Calculated properties

crystal	symmetry	method	density ρ [g/cm^3]	formation energy with respect to competing phases [meV atom⁻¹]	energy of cohesion [eV atom⁻¹]
Si$_{2}$PF$_{11}$	P3m1, no. 156	r²SCAN+rVV10	2.30	18	4.78
Li$_{2}$ZnSiO$_{4}$ (lithium zinc silicate)	Pc, no. 7	PBE	3.37	-35	4.96